{"formula": "Nb6SiSb", "sg": "F4132", "xc": "DFT (r2SCAN)", "Allen-Dynes logarithmic average frequency ω_ln calculated with the r2SCAN functional [meV]": 18.8, "defect-free London length λ_L with the r2SCAN functional [nm]": 97, "clean-limit coherence length (r2SCAN) [nm]": 21, "relative width of the superconducting gap distribution on the Fermi surface (r2SCAN functional) [%]": 25, "λ⟨ω²⟩ (r2SCAN) [meV²]": 340}
{"formula": "Sn0.25Ti0.75S2", "sg": "#227", "case": "randomly substituted solid solution", "xc": "DFT (r2SCAN)", "ΔH_mix [meV atom⁻¹]": 36.1, "alloy interaction parameter [eV per shared site]": 0.578, "D_calc [g/cm3]": 3.44, "relative volume deviation from Vegard's law [%]": 1.1}
{"formula": "Mn2Co2RhPtAl2", "sg": "#115", "xc": "DFT (r2SCAN)", "bulk modulus K [GPa]": 182}
{"formula": "PdAu2Ga8", "sg": "#12", "xc": "DFT (r2SCAN)", "R(450 nm) [%]": 72, "R(550 nm) [%]": 74, "R(633 nm) [%]": 78, "R(650 nm) [%]": 78}
{"formula": "Sc3CrO6", "sg": "#148", "xc": "PBE+U", "Cr spin magnetic moment m_s [Bohr magnetons]": 2.48}
{"formula": "ZnGeP2", "sg": "#115", "xc": "r2SCAN shifted to the HSE06 gap", "long-wavelength refractive index": 3.18, "high-frequency dielectric constant": 10.1, "refractive index at a wavelength of 589 nm": 3.57, "Δn(λ → ∞)": 0.070, "Δn(589 nm)": 0.049, "photon energy hν at the 1 per micron onset of direct absorption [eV]": 1.25, "experiment": "ZnGeP2 (I-42d): size of the birefringence 0.0397 (single crystal, long-infrared value); ZnGeP2 (chalcopyrite, I-42d): refractive index 3.09, electronic permittivity 10.07"}
{"formula": "Ca2FeSbO6", "sg": "#14", "case": "at 600 K", "xc": "r2SCAN+U", "median mean free path of heat-carrying phonons [nm]": 17, "median group speed of heat-conducting phonon modes [km/s]": 3.8, "median lifetime of heat-carrying phonons [ps]": 3.5}
{"formula": "GeSb2O7", "sg": "C2221", "xc": "r2SCAN+rVV10", "formation enthalpy [eV/atom]": -1.55}
{"formula": "C12H11BrN2O", "sg": "#2", "xc": "r2SCAN + SOC", "magnitude of the valence-band spin splitting [meV]": 0.00, "linear spin-splitting coefficient for holes [eV Å]": 0.00, "conduction band spin-splitting energy [meV]": 0.00, "SOC-induced spin-splitting parameter α (conduction band) [eV Å]": 0.00}
{"formula": "ordered YGa0.5Al0.5", "sg": "#11", "xc": "DFT (r2SCAN)", "remark": "metallic, and in good metals electrons carry most of the heat", "B/G ratio": 1.56, "speed of longitudinal sound waves [km/s]": 5.24, "transverse speed of sound [km/s]": 3.08, "mean sound speed [km/s]": 3.41, "θ_D [K]": 349, "amorphous limit of the lattice thermal conductivity [W/mK]": 0.75}
{"formula": "Ti2Nb5Mo4", "sg": "#12", "xc": "DFT (r2SCAN)", "free-carrier plasma frequency [eV]": 5.34, "square root of the mean-square Fermi velocity [×10⁵ m/s]": 4.11, "ρ·λ [×10⁻¹⁶ Ω m²]": 7.62, "smallest principal plasma frequency [eV]": 4.60, "largest intraband plasma frequency [eV]": 6.34, "resistivity–mean free path product along the best axis [×10⁻¹⁶ Ω m²]": 5.39}
{"formula": "GeSe2", "sg": "#92", "xc": "DFT (r2SCAN)", "CBM effective mass [mₑ]": 0.57}
{"formula": "Sr5CaO6", "sg": "#12", "case": "neutral missing Ca atom (v_Ca), Ca-rich", "xc": "DFT (r2SCAN)", "E_form [eV]": 8.62}
{"formula": "CsGa(SeO4)2", "sg": "#147", "xc": "DFT (r2SCAN)", "density of states effective mass for electrons [mₑ]": 0.63, "300 K effective density of conduction-band states N_C [cm⁻³]": 1.2e+19, "energy offset of the second conduction band from the first [eV]": 1.19, "hole eff. mass [mₑ]": 4.4, "effective hole mass for density of states calculations [mₑ]": 6.6, "N_v at room temperature [cm⁻³]": 4.3e+20}
{"formula": "CaAu2AlSi", "sg": "#119", "xc": "DFT (r2SCAN)", "reflectance dip wavelength [nm]": 430, "reflectance at the dip [%]": 47}
{"formula": "MgNiPd6", "sg": "#123", "xc": "DFT (r2SCAN)", "formation enthalpy [eV/atom]": -0.21}
{"formula": "Ag2CuF4", "sg": "#65", "xc": "DFT (r2SCAN)", "pressure coefficient of the band gap dE_g/dP [meV/GPa]": -2.0, "calculated band gap volume deformation potential [eV]": 0.10, "calculated direct band gap deformation potential ∂E_g,dir/∂ln V [eV]": 0.10, "volume dependence of the magnetic moment, ∂ln m/∂ln V": 0.04, "hydrostatic bulk modulus [GPa]": 52.0}
{"formula": "Li2PdO2", "sg": "Immm", "case": "Li on Pd's site", "xc": "r2SCAN with HSE06 band edges", "remark": "further charges may be stable", "zero-phonon line for electron capture in charge state 0 [eV]": 2.35, "reorganisation energy λ for electron capture by a centre of charge 0 [eV]": 0.58, "average phonon energy for electron capture in charge state 0 [meV]": 74, "lower-bound estimate of the Huang–Rhys parameter S for electron trapping in charge state 0": 7.9, "classical barrier for nonradiative electron capture in the 0 charge state [eV]": 1.34, "emission peak energy for radiative electron capture in charge state 0 [eV]": 1.77}
{"formula": "ZnInSbF6", "sg": "#143", "case": "121Sb Mössbauer spectrum", "xc": "r2SCAN+rVV10", "Sb isomer shift δ (vs. InSb) [mm/s]": -8.11, "Sb quadrupole interaction eQV_zz [mm/s]": 11.04, "principal component of the electric field gradient at the antimony site [×10²¹ V/m²]": -25.2, "EFG asymmetry parameter η at the Sb site": 0.00}
{"formula": "RhSn4", "sg": "#152", "case": "-1% biaxial strain in the (11-20) plane", "xc": "DFT (r2SCAN)", "mean atomic volume [Å³/atom]": 23.1}
{"formula": "BaPbSn", "sg": "P-3m1", "xc": "r2SCAN+rVV10", "D_calc [g/cm3]": 7.07, "formation energy with respect to competing phases [meV atom⁻¹]": 10, "cohesive energy per atom [eV/atom]": 3.61, "total density of states (TDOS) at E_F [per eV per atom]": 0.02}
{"formula": "AgCu2NbSe4", "sg": "#111", "case": "Cu on the Nb site (Cu_Nb), in the growth that favours it most", "xc": "r2SCAN+rVV10 with HSE06 band edges", "defect formation energy at the valence band maximum (q = -2) [eV]": 4.56, "defect formation energy at the valence band maximum (q = -3) [eV]": 6.87, "defect formation energy at the valence band maximum (q = -4) [eV]": 9.46}
{"formula": "Ba2GeTe", "sg": "Cmcm", "xc": "r2SCAN+rVV10", "calculated electronic band gap [eV]": 0.00}
{"formula": "Pd5Ag", "sg": "#59", "xc": "DFT (r2SCAN)", "principal component of the electric field gradient at the silver site [×10²¹ V/m²]": -0.23, "EFG asymmetry parameter η at the Ag site": 0.39}
{"formula": "Na4BaCu3F12", "sg": "#204", "xc": "DFT (r2SCAN)", "NN Cu–F separation [Å]": 1.90, "NN Na–F separation [Å]": 2.22, "NN Ba–F separation [Å]": 2.89}
{"formula": "Ba3ScBi3", "sg": "#14", "case": "(0 1 0)-oriented surface, outermost layer Bi, subsurface Ba, half a layer of Ba, half a layer of Ba and ScBi2, from the bulk band edges", "xc": "r2SCAN+rVV10", "surface EA [eV]": 2.31}
{"formula": "Mg2AgGa7", "sg": "#115", "xc": "DFT (r2SCAN)", "worst-axis resistivity scaling figure of merit ρ_0 × λ [×10⁻¹⁶ Ω m²]": 32.5}
{"formula": "ordered BeSn0.5Si0.5As2", "sg": "#82", "case": "-0.8% biaxial strain in the (110) plane", "xc": "HISS", "lowest zone-center optical phonon frequency (negative if imaginary) [1/cm]": 106.8}
{"formula": "MgB7", "sg": "#74", "case": "missing Mg atom (v_Mg), site 4e at 0 0.25 0.63", "xc": "r2SCAN with HSE06 band edges", "unpaired electron count at charge 0": 0.00, "unpaired electron count at charge -1": 1, "unpaired electron count at charge -2": 0.00}
{"formula": "FrGaHP3O10", "sg": "#5", "xc": "r2SCAN shifted to the HSE06 gap", "589 nm refractive index for polarization 55° off the c-axis": 1.57, "n (E ∥ b, λ = 589 nm)": 1.58, "index of refraction at 34° to the a-axis for a wavelength of 589 nm": 1.60}
{"formula": "HfRhPt2", "sg": "#123", "xc": "DFT (r2SCAN)", "R(450 nm) [%]": 57, "R(550 nm) [%]": 48, "R(633 nm) [%]": 53, "R(650 nm) [%]": 53}
{"formula": "Ta5Mo3", "sg": "C2/m", "case": "Zr substituting for Ta (site 3 of 3), 1 in 15", "xc": "PET-MAD-S 1.6 (machine-learned potential)", "substitution energy [eV]": 0.44}